When orthorhombic ZnSb (Pbca) is calculated with r2SCAN0, the volume of the unit cell (16 atoms) is 389.0 Å³.

When TiVMoCu (F-43m) is calculated with PBEsol, the volume of the conventional unit cell is 221.7 Å³ and the number of atoms in the cell is 16.

We ran MACE-MPA-0 (machine-learned potential) on SnGe₂ (No. 12) and found that its volume of the unit cell (Z = 4) is 324.3 Å³.

We ran PBEsol on LaHf₂Zn₃In₆ (No. 12) and found that its unit cell volume (Z = 2) is 499.3 Å³ and its volume per atom is 20.80 Å³.

When Cu₃GaN (No. 221) is calculated with r2SCAN+SOC, the volume of the unit cell is 61.05 Å³ and the number of atoms in the cell is 5.

When Al4Ge4Te3S (Pm) is calculated with rev-vdW-DF2, the unit cell volume is 325.1 Å³ and the number of formula units Z is 1.

We ran r2SCAN+rVV10 on LaSnBi (No. 129) and found that its unit-cell volume is 188.0 Å³ and its number of formula units Z is 2.

When BaAu₂SnSeS₃ (No. 1) is calculated with HISS, the unit cell volume (8 atoms) is 221.0 Å³.